Simulation summary

Compound	Space group	System	Method	Average volume per atom [A^3/atom]
tetragonal Pd₅SnSi	P4/mmm, no. 123	-	r²SCAN+SOC	15.6
Nb3C2	P4/mbm	-	PET-MAD-S 1.6 (machine-learned potential)	12.2
tetragonal ScHf₂Pt₃	P4/mmm, no. 123	-	PET-OMAD-S (machine-learned potential)	17.8
Th5Be4Ga2Si5	P-3m1	-	r2SCAN	19.6
rhombohedral Zr₄InC₂	R3̄m, no. 166	-	r2SCAN	17.9
monoclinic Sr₈NiAu₂	C2/m, no. 12	-	r2SCAN	41.4
hexagonal Hf₄AuC₂P	P6̄m2, no. 187	-	PET-OMat-S (machine-learned potential)	15.9
PtNO2F6	Cmmm	+0.8% uniaxial strain along [010]	rev-vdW-DF2	12.9
orthorhombic TaW₃Cu₂	Cmmm, no. 65	[010] axis strained uniaxially by +1.5%	HISS	15.1
orthorhombic ordered Ga₀.₅Al₀.₅P₀.₅As₀.₅	Pmm2, no. 25	(100)-plane biaxial strain: +0.75%	SevenNet-l3i5+D3(BJ) (machine-learned potential)	21.6
rhombohedral Ra₂AcIrO₆	R3̄, no. 148	-	r2SCAN	16.9
triclinic C₂₆H₃₄N₂O₄	P1, no. 1	-	r²SCAN+rVV10	8.6
orthorhombic Cs₂Li₂ZrSe₄	C222, no. 21	-	PET-OMAD-S (machine-learned potential)	30.8
rhombohedral Cs₂U₃MoO₁₂	R3̄m, no. 166	-	r²SCAN+U	18.4
monoclinic Zr₅N₄	C2/m, no. 12	-	r2SCAN	13.5
rhombohedral Sc₈C₅	R3̄m, no. 166	-	r²SCAN+rVV10	16.1